Calculated properties

a-Sb$_{0.53}$Te$_{0.26}$Se$_{0.21}$ by r2SCAN+rVV10 (remark: a learned potential made the glass) => vibrational entropy at 300 K 5.82 k_B per atom, zero-point energy 18.6 meV/atom
Ti2V3N5 (P-6m2) by PBEsol+DMFT => electronic heat capacity coefficient γ 16.72 mJ/(mol K²)
monoclinic Sc$_{6}$AsP$_{2}$S$_{3}$ (No. 12) by r2SCAN => energy above hull 5 meV/atom, cohesive energy 5.49 eV/atom, states at Fermi level 0.36 per eV per atom, unenhanced Sommerfeld coefficient 10.2 mJ/(mol K²), density 3.74 g/cm³
orthorhombic Zn$_{5}$Rh$_{6}$Ti (No. 65) by r2SCAN => energy above hull 0.0 meV/atom, cohesive energy 4.33 eV/atom, states at Fermi level 0.35 per eV per atom, unenhanced Sommerfeld coefficient 10.0 mJ/(mol K²), density 10.21 g/cm³